First-principles data

formula & symmetry & case & experimental value & theory & remark & result \\
\hline
chalcopyrite ZnGeAs2 & I-42d & - & band gap = 1.16 eV (thermal gap, extrapolated to 0 K, conductivity) & evGW0@r2SCAN & - & calculated E_g 1.21 eV \\
C₉H₁₅N₉OZn & Cc & - & - & r2SCAN+rVV10 & - & bulk modulus K 22 GPa \\
Rb₂Bi₂PaS₆ & C2/m & - & - & r2SCAN+rVV10 & - & electron effective mass for density of states calculations 2.3 m0; effective conduction band density of states (300 K) 8.7e+19 cm⁻³; separation between the lowest conduction band and the next one of the same spin 0.08 eV; energy of the opposite-spin conduction band minimum above the CBM 0.03 eV; m_dh* 17 m0; hole effective density of states (Nv) at 300 K 1.8e+21 cm⁻³ \\
AuSbAs2 & R3m & - & - & DFT (r2SCAN) & - & resistivity–mean free path product along the worst axis 8.69 ×10⁻¹⁶ Ω m² \\
SrMgAgZn₂ & Imm2 & - & - & DFT (r2SCAN) & - & interband part of Im ε(ω) at a photon energy of 3 eV 5.1; interband part of Im ε(ω) at a photon energy of 5 eV 2.8 \\
SnS₂ & - & sheet & - & DFT (r2SCAN) & without LO-TO splitting & highest phonon wavenumber at q = 0 (without LO–TO splitting) 361 cm^-1 \\
Pd9Te & Cmmm & double counting: fixed, bands: pbesol, kelvin: 600 & - & PBEsol+DMFT at 600 K with a fixed double counting & - & DMFT magnetic-ion character of the band-edge states (lesser of the two edge values, 0 if there is no gap or a broad band defines it) 0.00 % \\
YbCdPb & P6̄2m & - & - & DFT (r2SCAN) & - & interband part of Im ε(ω) at a photon energy of 3 eV 17; interband part of Im ε(ω) at a photon energy of 5 eV 4.3 \\
Mo₂S₂SeTe & - & sheet & - & DFT (PBEsol) & - & calculated E_g^dir 1.404 eV \\
SrCo2O3 & Cmmm & - & - & PET-OMat-S (machine-learned potential) & - & cell volume per atom 13.7 Å^3/atom \\
MgInSn₂ & P4/mmm & - & - & DFT (r2SCAN) & - & real part of the dielectric constant at a wavelength of 633 nm -33; dielectric loss factor ε″ at 633 nm wavelength 22 \\
Ag₇SbSe₆ & R3 & - & - & hybrid DFT (HSE06) & - & calculated band gap with SOC 0.00 eV \\
ZrCu₆Al₆ & Immm & - & - & DFT (r2SCAN) & - & resistivity–mean free path product along the worst axis 17.5 ×10⁻¹⁶ Ω m² \\
RbTaP₂O₈ & C2/m & - & - & HSE06+BSE & - & binding energy of the first direct exciton 1.295 eV; energy of the first bright exciton 4.169 eV; n at 589 nm including e–h interaction 1.787 \\
CaFeGaO₄ & Cmcm & - & - & r2SCAN+U shifted to the HSE06 gap & - & direct optical absorption onset E_onset at 1 μm⁻¹ 4.23 eV; calculated excess of the optical onset over the energy gap 0.09 eV; direct optical absorption onset E_onset at 10 μm⁻¹ 4.62 eV; α_direct at λ = 589 nm 0.00 per μm; ideal PCE at 0.5 μm absorber thickness (direct transitions only) 0.0 % \\
Bi₄Po₂S & R3̄m & - & - & HSE06 with spin-orbit coupling & - & E_g (HSE06+SOC) 0.00 eV; signed inversion gap at the HSE06 level (positive if normal, negative if inverted) -0.44 eV; topological bandgap E_g,topo (HSE06) 0.00 eV \\